Ni7Ir (space group Fm-3m)
functional: PBEsol+SOC
net spin moment: 0.50 μB per atom

AlTiNS2 (space group P-3m1)
functional: r2SCAN+rVV10
net spin moment: 0.00 μB per atom

Fe7InN2 (space group P4/mmm)
functional: SOGGA
net spin moment: 1.21 μB per atom

SnCo5Mg2B2 (space group P4/mbm)
functional: r2SCAN
net spin moment: 0.01 μB per atom

Au4Ni2RuFe (space group P4mm), 1/1 SL
functional: PBEsol
net spin moment: 0.44 μB per atom

La2Ba2O5 (space group P2_1/c)
functional: HSE06
net spin moment: 0.00 μB per atom

SrPd3O6 (space group Cmmm)
functional: r2SCAN
net spin moment: 0.00 μB per atom

MoFe3O6 (space group Cm)
functional: r2SCAN+U
net spin moment: 0.20 μB per atom

Sc4SiN3 (space group C2/m)
functional: HSE06
net spin moment: 0.00 μB per atom

PaPbF6 (space group Fm-3m)
functional: r2SCAN
net spin moment: 0.12 μB per atom

YbKCs2Br6 (space group Fm-3m)
functional: r2SCAN+rVV10
net spin moment: 0.00 μB per atom

Re9Ir (space group Amm2)
functional: r2SCAN
net spin moment: 0.00 μB per atom

CrMo3C3 (space group Pmmn)
functional: r2SCAN
net spin moment: 0.00 μB per atom

GaLa6Ge2 (space group Immm)
functional: r2SCAN
net spin moment: 0.06 μB per atom

VCr2CdO6 (space group R3), +2% [11-20] uniaxial strain
functional: r2SCAN
net spin moment: 0.70 μB per atom

HfMgNa2Te4 (space group P2/m)
functional: r2SCAN+rVV10
net spin moment: 0.00 μB per atom

RhCoAsO6 (space group P-31c)
functional: r2SCAN+U
net spin moment: 0.56 μB per atom

KSb2Se4 (space group P-1)
functional: r2SCAN+rVV10
net spin moment: 0.00 μB per atom

CrTa2Hf3N6 (space group P3m1)
functional: PBEsol
net spin moment: 0.18 μB per atom

Ba7FeB6O18 (space group R-3)
functional: r2SCAN+U
net spin moment: 0.12 μB per atom

V-phase AlSc2Si2
functional: r2SCAN+rVV10
net spin moment: 0.00 μB per atom

InCuPdHf (space group F-43m)
functional: r2SCAN+rVV10
net spin moment: 0.00 μB per atom

Be8Ge8SbAs3P12 (space group C2)
functional: r2SCANh
net spin moment: 0.00 μB per atom

TbZnPO (space group R-3m)
functional: HSE06+D3
remark: 4f moments left out
net spin moment: 0.00 μB per atom